Computed values

Calculations on CsMgMnBr5 (space group C2/c) with r2SCAN+U+rVV10 yield a splitting between the top valence band and the next same-spin band of 0.00 eV.
With r2SCAN+rVV10, we obtain for Ba4PdPtCl2 (space group P2/m, No. 10) a Fermi-level DOS including spin-orbit effects of 0.64 per eV per atom.
With LDA, we obtain for the (110) surface of TiNiAg (space group I4mm) (13.4 Å film) a DOS within ~0.2 eV of E_F of 0.650 states/eV per atom.
With r2SCAN, we obtain for the (0 1 0) surface of BiTa3O9 (space group Pc, No. 7) an E_surf of 0.9 J/m2.
Calculations on Sn substituting for Al (11-fold site) in delta-Al3Ni2 (space group P-3m1) (1 in 18) with HSE06 yield a substitution energy of 0.6 eV.
With r2SCAN+rVV10 with HSE06 band edges, we obtain for the single-layer MoSSe (S side down)/Td-MoTe2 interface (remark: this method failed a lab check: a barrier's change between two contacts, against spectra) a φ_Bn of 0.401 eV and a φ_Bp of 1.546 eV.
With r2SCAN, we obtain for the (011) surface of Y3RuO7 (space group C2221) (ending in O over 2 O) a perpendicular relaxation of the outermost oxygen atoms away from the slab's central plane of -0.03 angstrom.
With r2SCAN+rVV10, we obtain for K2BaHg2Se4 (space group C2/m, No. 12) a m_e*[010] of 0.16 m_e, a m_e* at 3° from the ab-plane normal of 0.21 m_e and a m_e* (3° from [100]) of 0.34 m_e.
With r2SCAN+rVV10, we obtain for FrYSe2 (space group R-3m, No. 166) a ΔE(VB1–VB2) of 0.00 eV.
Calculations on WGe2 (space group I4/mmm) (-1% uniaxial strain along [110]) with PBEsol yield a softest optical mode frequency at q = 0 (negative if unstable) of 169.5 cm^-1.
With mBEEF, we obtain for LaAg4 (space group I4/mmm, No. 139) a ΔE_f of -0.2 eV/atom.
With r2SCAN+rVV10, for its lowest face, we obtain for ZnBeTe2 (space group I-42d) a γ_s of 0.50 J/m2 and a surface ionisation energy (IE) for this crystal face of 5.47 eV.
With r2SCAN, we obtain for HfB2O5 (space group Pbcn, No. 60) a modulus of rigidity (G) of 42 GPa and a Young's modulus of elasticity of 108 GPa.
With rMS-RPBEl, we obtain for HfTiGe (space group P4/nmm, No. 129) (+1% biaxial strain in the (110) plane) a DOS within ~0.2 eV of E_F of 0.782 states/eV per atom.
Calculations on Na2Fe3(PO4)3 (space group C2/c, No. 15) with HSE06 yield a calculated smallest direct band-gap energy E_g,dir of 1.09 eV.
Calculations on Ba2Cu3CmO6 (space group P4/mmm, No. 123) with r2SCAN+U (remark: One compound that might be among its lowest competing phases, Ba10Cu15Cm5O33 (structure by analogy, space group P-1, with 63 atoms in its primitive cell), went uncalculated, so the energy above the hull may be too low) yield an E_above_hull of 0.0 meV per atom.